First-principles data

compound & symmetry & functional & result \\
\hline
PbCd3Se3Te & Pmm2 & PBEsol & conventional cell volume 257.0 Å³; number of formula units Z 1 \\
RaPoO3 & I4/mcm & r2SCAN+rVV10 & volume of the unit cell (20 atoms) 346.4 Å³ \\
Ag2Ni3Sn2 & R-3m & r2SCAN & cell volume (hexagonal axes, Z = 3) 330.1 Å³ \\
CdTe6Zn5 & P-4m2 & PET-OMat-S (machine-learned potential) & unit cell volume 367.4 Å³; number of formula units Z 1 \\
beryllium phosphide & P63/mmc & r2SCAN & unit-cell volume (Z = 2) 136.6 Å³ \\
ClCs3F2 & P-3m1 & WC & unit cell volume 180.5 Å³; number of formula units Z 1 \\
Cr2O11Ta2 & R-3m & r2SCAN+D3(BJ) & volume of the unit cell (hexagonal axes, 45 atoms) 638.4 Å³ \\
famatinite-type Cu3SbSe4 & - & PBEsol & unit cell volume 354.1 Å³; number of atoms in the cell 16 \\
ferrous selenide & P2/c & r2SCAN+rVV10 & conventional cell volume (8 atoms) 168.2 Å³ \\
Bi2Ca6Ni & P-62m & r2SCAN+rVV10 & conventional cell volume 273.6 Å³; number of atoms in the cell 9; volume per atom 30.40 Å³ \\
As2CoP & Immm & r2SCAN+rVV10 & volume of the unit cell (Z = 8) 515.2 Å³; volume per atom 16.10 Å³ \\
hcp elemental silver & - & optB88-vdW & unit cell volume (2 atoms) 35.13 Å³ \\